Calculated properties

compound, symmetry, theory, remark, result
Ta2FeCoNi4 intermetallic, No. 65, HSE06 hybrid DFT, doubtful: the cell isn't fully relaxed, calculated energy gap 0.00 eV
CaMnTi8(PO4)12, No. 148, HSE06 hybrid DFT, -, max. abs. magnetic moment per Mn atom (within atomic spheres) 4.37 Bohr magnetons